| compound | space group | measured | functional | result |
|---|---|---|---|---|
| CaLaFeTaO6 | Pc | - | r2SCAN+U | molar heat capacity at constant volume at 50 K 34 J/(mol K); molar heat capacity at constant volume at 100 K 92 J/(mol K); molar heat capacity at constant volume at 200 K 167 J/(mol K); molar heat capacity at constant volume at 298 K 202 J/(mol K); molar heat capacity at constant volume at 600 K 235 J/(mol K); molar heat capacity at constant volume at 1000 K 244 J/(mol K) |
| monoclinic Ni3PdSe8 | C2/m | - | r2SCAN+rVV10 | energy above the hull (EAH) 38 meV/atom; cohesive energy 3.70 eV/atom; N(EF) 0.32 per eV per atom; bare Sommerfeld coefficient 9.0 mJ/(mol K²); D_calc 6.35 g/cc |
| tetragonal IrSb2O6 | P42/mnm | - | DFT-r2SCAN | energy above the hull (EAH) 118 meV/atom; cohesive energy 4.45 eV/atom; N(EF) 0.18 per eV per atom; bare Sommerfeld coefficient 3.69 mJ/(mol K²); D_calc 8.14 g/cc; E_form (SOC) -1.196 eV/atom |
| AlB2-type CrB2 | - | Sommerfeld coefficient 13.59 mJ/(mol K²) | PBEsol+DMFT | Sommerfeld coefficient γ 13.113 mJ/(mol K²) |